Calculated properties

compound & symmetry & functional & CIELAB lightness L* & CIE a* & b* coordinate in CIELAB colour space & C* \\
\hline
Ag$_2$PdCa & Cmcm & DFT-r2SCAN & 78 & 3 & 10 & 10 \\